Sc3ZrCu8 (P3m1) | DFT (r2SCAN) | unscreened plasma energy of free electrons 3.44 eV | least unscreened plasma energy over polarisations 2.98 eV | lowest plasmon 13.13 eV | plasmonic quality −ε1/ε2 at 633 nm 0.33 | sunlight absorbed by an opaque piece 36 % | daylight through a 10 nm film 28 %
Fe3 Ru1 Y2 (P6$_{3}$/mmc) | DFT (r2SCAN) | unscreened plasma energy of free electrons 2.61 eV | least unscreened plasma energy over polarisations 2.36 eV | lowest plasmon 8.37 eV | plasmonic quality −ε1/ε2 at 633 nm 0.08 | sunlight absorbed by an opaque piece 41 % | daylight through a 10 nm film 22 %
Ca1 In1 K2 Sb2 (Ibam) | r2SCAN+rVV10 | unscreened plasma energy of free electrons 2.03 eV | least unscreened plasma energy over polarisations 0.60 eV | lowest plasmon 0.80 eV | interband onset 0.54 eV | width of clear window above plasmon 0.00 eV | sunlight absorbed by an opaque piece 67 %
Ca1 Pt1 Zn2 (Cmcm) | DFT (r2SCAN) | unscreened plasma energy of free electrons 4.87 eV | least unscreened plasma energy over polarisations 3.28 eV | lowest plasmon 10.71 eV | plasmonic quality −ε1/ε2 at 633 nm 0.73 | sunlight absorbed by an opaque piece 33 % | daylight through a 10 nm film 29 %
In1 Ru2 Sc1 (P4/mmm) | DFT (r2SCAN) | unscreened plasma energy of free electrons 5.12 eV | lowest plasmon 12.61 eV | sunlight absorbed by an opaque piece 45 % | daylight through a 10 nm film 35 % | width of hyperbolic range 0.00 eV | mean interband ε2 from 800 to 2500 nm 25
H2 Li2 Pd1 (I4/mmm) | DFT (r2SCAN) | unscreened plasma energy of free electrons 3.24 eV | least unscreened plasma energy over polarisations 0.92 eV | lowest plasmon 4.37 eV | interband onset 0.40 eV | width of clear window above plasmon 0.00 eV | plasmonic quality −ε1/ε2 at 633 nm 1.9
Cu2 Ge2 Tm1 (I4/mmm) | DFT (r2SCAN) | unscreened plasma energy of free electrons 4.74 eV | least unscreened plasma energy over polarisations 4.31 eV | lowest plasmon 16.56 eV | interband onset 0.37 eV | plasmonic quality −ε1/ε2 at 633 nm 0.12 | sunlight absorbed by an opaque piece 44 %
C3 Si3 Ta2 V4 (C2/c) | DFT (r2SCAN) | unscreened plasma energy of free electrons 3.25 eV | least unscreened plasma energy over polarisations 2.45 eV | lowest plasmon 22.16 eV | sunlight absorbed by an opaque piece 44 % | daylight through a 10 nm film 29 % | width of hyperbolic range 0.00 eV
La2 Mg1 Ni4 Si3 (P$\bar{4}$m2) | DFT (r2SCAN) | unscreened plasma energy of free electrons 3.75 eV | least unscreened plasma energy over polarisations 2.59 eV | lowest plasmon 14.66 eV | plasmonic quality −ε1/ε2 at 633 nm 0.00 | sunlight absorbed by an opaque piece 43 % | daylight through a 10 nm film 30 %
Ba1 P2 Pd4 (Cmmm) | DFT (r2SCAN) | unscreened plasma energy of free electrons 4.01 eV | least unscreened plasma energy over polarisations 3.55 eV | lowest plasmon 20.40 eV | sunlight absorbed by an opaque piece 45 % | daylight through a 10 nm film 36 % | width of hyperbolic range 0.00 eV
Cu1 Ga1 Mn1 Pt1 (F$\bar{4}$3m) | DFT (r2SCAN) | unscreened plasma energy of free electrons 6.99 eV | lowest plasmon 14.35 eV | plasmonic quality −ε1/ε2 at 633 nm 0.33 | sunlight absorbed by an opaque piece 36 % | daylight through a 10 nm film 40 % | mean interband ε2 from 800 to 2500 nm 15
N1 Pt1 Ti3 (Cmcm) | DFT (r2SCAN) | unscreened plasma energy of free electrons 3.25 eV | least unscreened plasma energy over polarisations 2.34 eV | lowest plasmon 14.20 eV | sunlight absorbed by an opaque piece 42 % | daylight through a 10 nm film 23 % | width of hyperbolic range 0.00 eV
Ga3 Ni1 Sc3 (C2/m) | DFT (r2SCAN) | unscreened plasma energy of free electrons 2.82 eV | least unscreened plasma energy over polarisations 1.78 eV | lowest plasmon 14.26 eV | plasmonic quality −ε1/ε2 at 633 nm 0.04 | sunlight absorbed by an opaque piece 44 % | daylight through a 10 nm film 31 %
Ni1 Ru5 V4 (P4/mmm) | DFT (r2SCAN) | unscreened plasma energy of free electrons 3.40 eV | least unscreened plasma energy over polarisations 2.46 eV | lowest plasmon 10.83 eV | sunlight absorbed by an opaque piece 35 % | daylight through a 10 nm film 9 % | width of hyperbolic range 0.00 eV
Y6P5F (C2/m) | DFT (r2SCAN) | unscreened plasma energy of free electrons 3.59 eV | lowest plasmon 16.09 eV | sunlight absorbed by an opaque piece 63 % | daylight through a 10 nm film 53 % | width of hyperbolic range 0.00 eV | mean interband ε2 from 800 to 2500 nm 5.3
B1 S2 Sc4 Se1 (I$\bar{4}$m2) | DFT (r2SCAN) | unscreened plasma energy of free electrons 3.41 eV | least unscreened plasma energy over polarisations 2.95 eV | lowest plasmon 12.09 eV | sunlight absorbed by an opaque piece 59 % | daylight through a 10 nm film 46 % | width of hyperbolic range 0.00 eV
Ir1 Sn1 Y1 (Pnma) | DFT (r2SCAN) | unscreened plasma energy of free electrons 3.94 eV | least unscreened plasma energy over polarisations 3.03 eV | lowest plasmon 15.60 eV | sunlight absorbed by an opaque piece 45 % | daylight through a 10 nm film 32 % | width of hyperbolic range 0.00 eV
CaSc3Al8 (P3m1) | DFT (r2SCAN) | unscreened plasma energy of free electrons 3.90 eV | least unscreened plasma energy over polarisations 3.74 eV | lowest plasmon 14.60 eV | plasmonic quality −ε1/ε2 at 633 nm 0.03 | sunlight absorbed by an opaque piece 39 % | daylight through a 10 nm film 19 %
Ag1 Ge1 Mg2 (P4/mmm) | DFT (r2SCAN) | unscreened plasma energy of free electrons 8.06 eV | least unscreened plasma energy over polarisations 6.69 eV | lowest plasmon 13.44 eV | plasmonic quality −ε1/ε2 at 633 nm 2.3 | sunlight absorbed by an opaque piece 17 % | daylight through a 10 nm film 30 %
In4 Ni1 Y1 (Cmcm) | DFT (r2SCAN) | unscreened plasma energy of free electrons 4.29 eV | least unscreened plasma energy over polarisations 3.27 eV | lowest plasmon 12.19 eV | plasmonic quality −ε1/ε2 at 633 nm 0.20 | sunlight absorbed by an opaque piece 36 % | daylight through a 10 nm film 17 %
ordered YGa$_{4.5}$Al$_{0.5}$ (P4/mmm) | DFT (r2SCAN) | unscreened plasma energy of free electrons 5.97 eV | least unscreened plasma energy over polarisations 5.22 eV | lowest plasmon 14.11 eV | plasmonic quality −ε1/ε2 at 633 nm 0.88 | sunlight absorbed by an opaque piece 21 % | daylight through a 10 nm film 10 %
Mg1 Mo2 Si2 (P4/mbm) | DFT (r2SCAN) | unscreened plasma energy of free electrons 1.61 eV | least unscreened plasma energy over polarisations 1.17 eV | lowest plasmon 20.72 eV | sunlight absorbed by an opaque piece 52 % | daylight through a 10 nm film 20 % | width of hyperbolic range 0.00 eV
Ir3 Zn1 (C2/m) | DFT (r2SCAN) | unscreened plasma energy of free electrons 5.54 eV | least unscreened plasma energy over polarisations 3.42 eV | plasmonic quality −ε1/ε2 at 633 nm 0.29 | sunlight absorbed by an opaque piece 30 % | daylight through a 10 nm film 13 % | width of hyperbolic range 0.00 eV
Hf1 Mo1 Rh1 Zr1 (P4mm) | DFT (r2SCAN) | unscreened plasma energy of free electrons 4.51 eV | least unscreened plasma energy over polarisations 4.22 eV | lowest plasmon 12.51 eV | plasmonic quality −ε1/ε2 at 633 nm 0.10 | sunlight absorbed by an opaque piece 39 % | daylight through a 10 nm film 24 %
Sb1 Ti1 V1 (Pmmn) | DFT (r2SCAN) | unscreened plasma energy of free electrons 1.54 eV | least unscreened plasma energy over polarisations 1.26 eV | lowest plasmon 18.02 eV | sunlight absorbed by an opaque piece 46 % | daylight through a 10 nm film 22 % | width of hyperbolic range 0.00 eV
Ag1 Al6 Ga1 (P4/mmm) | DFT (r2SCAN) | unscreened plasma energy of free electrons 10.08 eV | least unscreened plasma energy over polarisations 9.43 eV | lowest plasmon 15.13 eV | plasmonic quality −ε1/ε2 at 633 nm 2.6 | sunlight absorbed by an opaque piece 9 % | daylight through a 10 nm film 11 %
Cu5 Sb1 (Cmmm) | DFT (r2SCAN) | unscreened plasma energy of free electrons 7.41 eV | least unscreened plasma energy over polarisations 7.12 eV | lowest plasmon 15.87 eV | plasmonic quality −ε1/ε2 at 633 nm 0.60 | sunlight absorbed by an opaque piece 29 % | daylight through a 10 nm film 29 %
Mn1 Nb6 Sn1 (Pm$\bar{3}$) | DFT (r2SCAN) | unscreened plasma energy of free electrons 2.89 eV | lowest plasmon 19.30 eV | plasmonic quality −ε1/ε2 at 633 nm 0.31 | sunlight absorbed by an opaque piece 35 % | daylight through a 10 nm film 17 % | mean interband ε2 from 800 to 2500 nm 68
Ba1 Hf1 Ir1 (P4/nmm) | DFT (r2SCAN) | unscreened plasma energy of free electrons 2.55 eV | least unscreened plasma energy over polarisations 1.37 eV | lowest plasmon 11.28 eV | plasmonic quality −ε1/ε2 at 633 nm 0.09 | sunlight absorbed by an opaque piece 52 % | daylight through a 10 nm film 35 %
Au1 Mo4 V5 (P4/mmm) | DFT (r2SCAN) | unscreened plasma energy of free electrons 4.53 eV | least unscreened plasma energy over polarisations 3.45 eV | lowest plasmon 11.45 eV | plasmonic quality −ε1/ε2 at 633 nm 0.10 | sunlight absorbed by an opaque piece 34 % | daylight through a 10 nm film 16 %
Mo4 Nb5 Ti2 (C2/m) | DFT (r2SCAN) | unscreened plasma energy of free electrons 5.43 eV | least unscreened plasma energy over polarisations 4.73 eV | lowest plasmon 10.96 eV | plasmonic quality −ε1/ε2 at 633 nm 0.19 | sunlight absorbed by an opaque piece 33 % | daylight through a 10 nm film 17 %
Ir1 Nb1 Pt1 V1 (Pmmm) | DFT (r2SCAN) | unscreened plasma energy of free electrons 4.85 eV | least unscreened plasma energy over polarisations 4.66 eV | lowest plasmon 13.11 eV | sunlight absorbed by an opaque piece 39 % | daylight through a 10 nm film 13 % | width of hyperbolic range 0.00 eV